Cs<sub>2</sub>TaI<sub>2</sub>Cl<sub>4</sub> [I4/mmm, No. 139] | r2SCAN+rVV10 | energy above the convex hull: 11 meV per atom | cohesive energy of the solid: 3.74 eV atom⁻¹ | crystallographic density D<sub>x</sub>: 4.53 g/cm^3 | ΔH<sub>f</sub> (incl. SOC): -1.727 eV atom⁻¹
InTe (110) (Fm-3m) grown on Y<sub>3</sub>Al<sub>5</sub>O<sub>12</sub> (110) (Ia-3d) | r2SCAN+rVV10 | minimum distance across the interface d<sub>min</sub>: 2.09 Å
CaGeSe<sub>2</sub> [P4/mmm, No. 123] | r2SCAN + spin-orbit coupling | VB spin splitting: 0.00 meV | valence-band spin-splitting constant: 0.00 eV Å | spin splitting Δ<sub>CB</sub>: 0.00 meV | conduction-band spin-splitting coefficient α: 0.00 eV Å
CrCo<sub>8</sub> [I4/mmm, No. 139], ε_[100] = +2.4%, uniaxial | PBEsol (remark: doubtful) | DOS within ~0.2 eV of E<sub>F</sub>: 1.251 states/eV per atom | degree of spin polarisation around E<sub>F</sub>: -57.89 % | largest local spin magnetic moment μ<sub>spin</sub>: 1.649 Bohr magnetons | energy relative to the unstrained structure: 5.634 meV per atom | uniaxial stress (+ tensile, − compressive): 7.020 GPa
SrCeVO<sub>4</sub> [I4mm, No. 107] | HSE06 | theoretical E<sub>gap</sub>: 1.9 eV
La<sub>2</sub>Au<sub>3</sub>Zn<sub>4</sub>Ga [P-4m2, No. 115] | r2SCAN | average La Bader charge: 1.64 e | average Au Bader charge: -1.19 e | average Zn Bader charge: 0.12 e | average Ga Bader charge: -0.20 e
Pb<sub>2</sub>GaSbS<sub>5</sub> [Cmc2<sub>1</sub>, No. 36] | r2SCAN | number of 5s electrons per antimony atom in filled states: 1.9 | centroid of the occupied Sb 5s PDOS (E<sub>VBM</sub> = 0): -7.93 eV | number of 5p electrons per antimony atom in filled states: 2.3 | number of 3p electrons per sulfur atom in filled states: 4.6 | centroid of the occupied S 3p PDOS (E<sub>VBM</sub> = 0): -2.43 eV
monoclinic ZrO<sub>2</sub>, Zr-vacancy-assisted migration of Zr-site Ga, q=-5 | RPA+ on r2SCAN's orbitals (remark: The guest and the vacancy have formal charges of one sign, so they may repel, and be kept together only by the definition; this method missed its lab check) | migration energy along the [0 1 0] direction: 2.55 eV
Zr<sub>4</sub>NbAu<sub>3</sub> [P4/mmm, No. 123] | r2SCAN | ε<sub>2</sub> at 3 eV excluding the intraband (Drude) term: 11 | ε<sub>2</sub> at 5 eV excluding the intraband (Drude) term: 9.5
BAs (111)B (F-43m) grown on BaAu<sub>2</sub>P<sub>4</sub> (011) (Fddd) | r2SCAN+rVV10 | ideal work of separation: 1.59 J/m^2 | minimum distance across the interface d<sub>min</sub>: 1.84 Å | interface dipole Δ: 0.08 eV
Ti<sub>3</sub>TaN<sub>4</sub> [Pm-3m, No. 221], antimony dissolved at low concentration | r2SCAN (remark: it replaces Ta) | enthalpy of dissolution per solute atom at saturation: 5.28 eV | volume difference relative to the pure host: 5.1 Å³ per solute atom
Sn<sub>2</sub>PtS<sub>4</sub>Se<sub>2</sub> [P3m1, No. 156], at the lattice parameters of Ti<sub>2</sub>PtS<sub>4</sub>Se<sub>2</sub> | r2SCAN+D3(BJ) (remark: without LO-TO splitting) | highest phonon wavenumber at q = 0 (without LO–TO splitting): 389 cm⁻¹
Ba2AgZn [R3m] | r2SCAN+rVV10 | main component V<sub>zz</sub> of the EFG tensor at Ag: 9.94 ×10²¹ V/m² | quadrupole asymmetry parameter for silver: 0.00 | main component V<sub>zz</sub> of the EFG tensor at Zn: 5.11 ×10²¹ V/m² | quadrupole asymmetry parameter for zinc: 0.00 | Zn quadrupolar coupling magnitude: 15.1 MHz | position of the highest-frequency peak in the zinc NQR spectrum: 4.52 MHz
BaPd<sub>2</sub>Si<sub>4</sub> [I4/mmm, No. 139] | r2SCAN | avg. Bader vol. (Ba): 26.7 Å3 | avg. Bader vol. (Pd): 23.6 Å3 | avg. Bader vol. (Si): 18.8 Å3
CsAlW2O8 [P-3m1] | HSE06 | theoretical E<sub>gap</sub>: 6.3 eV
CaRhAsF [P4/nmm] | r2SCAN | main component V<sub>zz</sub> of the EFG tensor at As: -6.24 ×10²¹ V/m² | quadrupole asymmetry parameter for arsenic: 0.00 | As quadrupolar coupling magnitude: 46.9 MHz | position of the highest-frequency peak in the arsenic NQR spectrum: 23.5 MHz | main component V<sub>zz</sub> of the EFG tensor at F: 0.22 ×10²¹ V/m² | quadrupole asymmetry parameter for fluorine: 0.00